Computed values

Formula & Method & Remark & Static dielectric constant ε$_0$ \\
\hline
amorphous 44.9Nb$_2$O$_5$·33.3TiO$_2$·21.7ZrO$_2$ & r²SCAN & a learned potential made the glass & 24.096 \\
a-(In$_2$O$_3$)$_{0.613}$(ZnO)$_{0.387}$ & r²SCAN & a learned potential made the glass & 15.597 \\